First-principles data

Calculations on amorphous Al0.9Si0.1O1.55 on 4H-SiC with r²SCAN with hybrid band edges (remark: a learned potential made the glass) yield a valence band offset (barrier for holes) of 3.146 eV.